Computed values

1. TaAl intermetallic [P4/mmm, #123]: PBEsol conventional cell volume (2 atoms) 32.77 Å³